First-principles data

When monoclinic SnSi4O9 (#5) is calculated with MACE-MPA-0 (machine-learned potential), the cell volume V (Z = 2) is 321.4 Å³.
When monoclinic SrCaSc2P2O2 (#6) is calculated with MACE-MPA-0 (machine-learned potential), the cell volume V is 179.0 Å³ and the number of formula units Z is 1.
We ran MACE-MPA-0 (machine-learned potential) on orthorhombic Sr2Co3O5 (#71) and found that its cell volume V (20 atoms) is 264.9 Å³.
When tetragonal PdNiAuZn (#131) is calculated with PET-OMat-S (machine-learned potential) (remark: doubtful: the cells may differ in a second way, such as a distortion that only some of them made, so their differences needn't come from the stated change), the cell volume V is 115.0 Å³, the number of atoms in the cell is 8 and the volume per atom is 14.37 Å³.
We ran DFT (PBEsol) on PtNi5Si3 (Amm2) and found that its cell volume V (Z = 2) is 208.0 Å³.
We ran r2SCAN meta-GGA on Ta2CrCo20B6 (Fm-3m) and found that its cell volume V is 1143 Å³ and its number of atoms in the cell is 116.
When orthorhombic CsCu2Br3 (#63) is calculated with PET-OMat-S (machine-learned potential), the cell volume V (Z = 4) is 737.2 Å³.
We ran DFT (PBE) on In2GaAs2Sb (P-3m1) and found that its cell volume V is 144.2 Å³ and its number of atoms in the cell is 6.
When monoclinic Mg3MoN4 (#5) is calculated with r2SCAN meta-GGA, the cell volume V (32 atoms) is 330.6 Å³.
When tetragonal Mn3Ir7Al6 (#99) is calculated with r2SCAN meta-GGA, the cell volume V (Z = 1) is 217.8 Å³.
When orthorhombic Sc3FeC4 (#71) is calculated with DFT (PBEsol), the cell volume V (Z = 2) is 172.6 Å³.
We ran DFT (PBEsol) on rhombohedral CdGaBiTe (#160) and found that its cell volume V (hexagonal axes, 12 atoms) is 392.5 Å³.
We ran DFT (PBE) on Hf2RuN3 (P-3m1) and found that its cell volume V is 132.8 Å³ and its number of atoms in the cell is 12.
We ran HSE06 hybrid DFT on Sc2PSb (P63/mmc) and found that its cell volume V is 174.8 Å³, its number of formula units Z is 2 and its volume per atom is 21.85 Å³.
When MnPd2In (Fm-3m) is calculated with DFT (PBEsol), the cell volume V is 250.8 Å³ and the number of formula units Z is 4.
We ran DFT (PBEsol) on monoclinic CaWO3 (#14) and found that its cell volume V is 249.6 Å³, its number of atoms in the cell is 20 and its volume per atom is 12.48 Å³.
We ran PET-OMat-S (machine-learned potential) on CsRb2InCl4 (P2/m) and found that its cell volume V is 306.3 Å³ and its number of atoms in the cell is 8.
When cubic K4Ta3NbO12 (#229) is calculated with vdW-DF2, the cell volume V is 542.6 Å³, the number of formula units Z is 2 and the volume per atom is 13.56 Å³.
We ran PET-MAD-S 1.6 (machine-learned potential) on tetragonal Ba3SrTa4Ir4 (#107) and found that its cell volume V is 674.5 Å³ and its number of formula units Z is 2.
When orthorhombic Ti2ZrNbGe2Si6 (#21) is calculated with PET-MAD-S 1.6 (machine-learned potential), the cell volume V is 364.8 Å³ and the number of formula units Z is 2.
We ran PET-OMat-S (machine-learned potential) on tetragonal Hf3RuRh2 (#123) and found that its cell volume V (6 atoms) is 103.7 Å³.
When Mg3PtZn3Ge2 (P-62m) is calculated with PET-OMAD-S (machine-learned potential), the cell volume V is 152.9 Å³ and the number of atoms in the cell is 9.
We ran SOGGA on Ce2O2Te (P-3m1) and found that its cell volume V (Z = 1) is 99.67 Å³ and its volume per atom is 19.93 Å³.
When orthorhombic Y3Pt3In2Sn (#38) is calculated with r2SCAN meta-GGA, the cell volume V is 389.5 Å³, the number of formula units Z is 2 and the volume per atom is 21.64 Å³.
When Sc3PdGa3Ge2 (P-62m) is calculated with HSE06 hybrid DFT, the cell volume V (9 atoms) is 157.0 Å³ and the volume per atom is 17.44 Å³.
We ran PET-OMat-S (machine-learned potential) on CaC2-II and found that its cell volume V is 194.8 Å³ and its number of atoms in the cell is 12.
When tetragonal NaYW2O8 (#82) is calculated with r2SCAN meta-GGA, the cell volume V is 302.9 Å³, the number of atoms in the cell is 24 and the volume per atom is 12.62 Å³.
When tetragonal FePd6Zn2 (#136) is calculated with r2SCAN meta-GGA, the cell volume V (18 atoms) is 257.6 Å³.
When Ga2P2SnO8 (P-3) is calculated with rev-vdW-DF2, the cell volume V is 194.2 Å³ and the number of formula units Z is 1.
We ran r2SCAN+U on pyrochlore Mn2In2O7 and found that its cell volume V is 922.2 Å³, its number of formula units Z is 8 and its volume per atom is 10.48 Å³.
When rhombohedral TiAl (#166) is calculated with EAM (force field), the cell volume V (hexagonal axes) is 99.21 Å³ and the number of formula units Z is 3.
We ran r2SCAN meta-GGA on monoclinic CuSc2TaN4 (#11) and found that its cell volume V (16 atoms) is 191.2 Å³.